PbMoO4 (P21/c), temperature: 300 by Boltzmann equation in PET-MAD, on a structure that the potential relaxed and DFT didn't -> direction-averaged lattice thermal conductivity at 300 K from the phonon BTE with a machine-learning interatomic potential 0.64 W/mK, largest eigenvalue of the κ_l tensor at 300 K (MLIP + BTE) 0.78 W/mK, Boltzmann-transport lattice thermal conductivity κ_l along the poorest-conducting direction at 300 K from a machine-learned force field 0.47 W/mK, highest-to-lowest directional ratio of lattice thermal conductivity κ_l at 300 K obtained by solving the BTE with a machine learning potential (MLP) 1.66, average isotopically pure lattice thermal conductivity at 300 K (BTE, machine-learning potential) 0.64 W/mK, mean ratio of phonon linewidth to phonon frequency at 300 K from the Boltzmann equation with MLIP force constants 7.91 %; vs expt.: PbMoO4 (scheelite, I41/a): thermal conductivity = 1.5 W/(m K) (single crystal, 298 K)